Within DFT (r2SCAN), Ag2Cu3F8 [C2/m] is found to have a magnetic moment per atom of 0.23 μB/atom. Cu2HfTe3 [No. 12] was studied in DFT (r2SCAN) (remark: may be too low, without LO-TO splitting), where its highest phonon frequency ω_max equals 212 cm-1. Within r²SCAN+U, Sr2TiNbO6 [No. 123] is found to have a site-projected magnetic moment of Ti of 0.13 μ_B and a site-projected magnetic moment of Nb of 0.04 μ_B. Within HSE12s, Rh2CuAl9 [P-3m1] is found to have a lowest zone-centre optic mode frequency (negative when imaginary) of 63.13 cm-1. Within DFT (r2SCAN), the 119Sn Mössbauer spectrum of ErCuSn [P63/mmc] is found to have a δ(Sn) relative to CaSnO3 or SnO2 of 1.63 mm/s, a quadrupole splitting ΔE_Q of Sn of -0.33 mm/s, an EFG V_zz (Sn) of 4.00 ×10²¹ V/m² and a tin electric field gradient (EFG) asymmetry parameter of 0.00. Within HSEsol, La3CuGeSe7 [No. 173] is found to have a lattice parameter along the a axis of 10.660 angstrom and a length of lattice vector c of 6.084 angstrom. When it is measured, a = 10.62 Å (hexagonal). Within DFT (r2SCAN), Sc3CuO [No. 63] is found to have an electron–phonon mass-enhancement parameter λ of 0.51, a partial λ of the lowest three phonon branches relative to λ_tot of 23 %, a superconducting transition temperature of 1.6 K, a superconducting critical temperature T_c (anisotropic calculation) of 1.9 K, a critical temperature T_c estimated with McMillan's equation of 1.9 K and an Allen–Dynes T_c of 1.9 K. LiBa4Bi3O12 [No. 229] was studied in DFT (PBEsol), where its median photon energy of the optical transitions equals 6.129 eV. high-pressure clinoenstatite (magnesium metasilicate) [No. 15] was studied in DFT (r2SCAN), where its lattice dilation term of the bandgap temperature coefficient at 300 K equals -0.14 meV/K, its implicit (lattice dilation) part of the zero-point bandgap correction equals -61 meV and its ΔE_g(300 K) from thermal expansion (incl. zero-point) equals -82 meV. vanadium sesquioxide [No. 2] (T/K = 600) was studied in r²SCAN+U, where its median mean free path of heat-carrying phonons equals 15 nm, its median speed of heat-carrying phonons equals 3.9 km/s and its median relaxation time of heat-carrying phonons equals 3.5 ps. Within r²SCAN+rVV10, C6H12N2S4Sn [No. 15] is found to have an atomic volume of 11.9 Å³ per atom. Within DFT (r2SCAN), xenotime-type lutetium arsenate (T/K = 600) is found to have a κ_L along a of 4.8 W m-1 K-1, a b-axis lattice thermal conductivity of 4.8 W m-1 K-1 and a c-axis phonon thermal conductivity k_ph of 6.0 W m-1 K-1. Within r²SCAN+rVV10, tin selenide [No. 160] is found to have an ab-plane effective electron mass of 0.10 m0 and an electron effective mass along c of 0.085 m0. A missing O atom (v_O) in cubic tin dioxide [No. 205] was studied in hybrid DFT (HSE06) (remark: further charges may be stable), where its (+/2+) defect level above the top of the valence band equals 2.54 eV, its (+/2+) defect level below the bottom of the conduction band equals 0.02 eV, its (0/+) defect level above the top of the valence band equals 2.57 eV and its donor ionization energy (0/+) equals 0.00 eV. Within PET-OMAD-S (machine-learned potential), ZnPb4S3Se2 [I4/mmm] is found to have a bulk elastic modulus of 37 GPa. ScInO3 [No. 148] was studied in DFT (r2SCAN), where its electronic part of the relative permittivity at the r²SCAN level equals 4.32. The (001) facet of lead sesquioxide [No. 14] (terminated by Pb (out of PbO) over O, O (out of PbO), Pb, O, O, Pb, PbO, O, O, PbO and Pb, from the bulk band edges) was studied in DFT (r2SCAN), where its E_vac − E_CBM equals 4.12 eV. C14H16O8S [No. 4] was studied in r²SCAN + spin-orbit coupling, where its valence-band spin splitting equals 0.00 meV and its conduction band spin-splitting energy equals 0.00 meV. Within DFT (r2SCAN), Fe4Sb12Te [No. 204] is found to have a density of states at the Fermi level with spin-orbit coupling of 0.49 per eV per atom. Within r²SCAN with HSE06 band edges, O vacancy in Li8Ta2O9 [P-1] (site 2i at 0.42 0.36 0.06, in the growth that favours it most) is found to have a defect formation energy at the valence band maximum (q = +2) of -6.33 eV, a defect formation energy at the valence band maximum (q = +1) of -2.62 eV, a defect formation energy at the valence band maximum (q = 0) of 1.85 eV and a defect formation energy at the valence band maximum (q = -1) of 7.21 eV. Within DFT (r2SCAN), Co2MoTe6 [P-31m] is found to have a theoretical density of 7.87 g/cc, an E_coh per atom of 3.31 eV/atom and an electronic density of states at the Fermi level N(E_F) of 0.221 per eV per atom. Within PET-MAD-S 1.6 (machine-learned potential), GeSi3 [P-4m2] (at 3 GPa) is found to have an atomic volume of 20.1 Å³ per atom. Ba2CuNiO4 [No. 12] (-3% equibiaxial strain in (001), other strain components zero) was studied in hybrid DFT (HSE06), where its lowest zone-centre optic mode frequency (negative when imaginary) equals 34.18 cm-1. Within DFT (r2SCAN), the (010) surface of TlCuHfSe3 [Cmcm] (ending in half a plane of Tl over 2 Se) is found to have a computed electronic band gap of the surface of 0.71 eV.